Compound & Symmetry & Theory & Result \\
\hline
beta-Ga2O3 & C2/m & PET-OMAD-S (machine-learned potential) & conventional cell volume 211.5 Å³; number of formula units Z 4; volume per atom 10.57 Å³ \\
argutite (germanium(IV) oxide) & - & PET-OMAD-S (machine-learned potential) & conventional cell volume (Z = 2) 56.51 Å³ \\
TaW3Mo3 & Cm & DFT (PBE) & conventional cell volume (14 atoms) 227.1 Å³; volume per atom 16.22 Å³ \\
IrPt & I41/amd & LAK & conventional cell volume (Z = 4) 122.1 Å³; volume per atom 15.26 Å³ \\
ZrNiZn2 & F-43m & r2SCAN meta-GGA & conventional cell volume 235.2 Å³; number of atoms in the cell 16 \\
CuGaOTe & P3m1 & DFT (PBEsol) & conventional cell volume 72.55 Å³; number of formula units Z 1 \\
MgAuP & P4/nmm & PET-MAD-S 1.6 (machine-learned potential) & conventional cell volume (6 atoms) 108.9 Å³ \\
KCoSi2O6 & C2 & r2SCAN meta-GGA & conventional cell volume (Z = 4) 616.4 Å³ \\
PtCu3Ag2 & P-3m1 & DFT-LDA & conventional cell volume 80.70 Å³; number of atoms in the cell 6 \\
Zr2PtNiGe2 & R3m & r2SCAN meta-GGA & conventional cell volume (hexagonal axes, Z = 3) 327.7 Å³ \\
C8H5NiS5 & P21 & r²SCAN+D3(BJ) & conventional cell volume (Z = 2) 525.7 Å³ \\
CaCdOSe & P63mc & HSE06 hybrid DFT & conventional cell volume 168.9 Å³; number of formula units Z 2 \\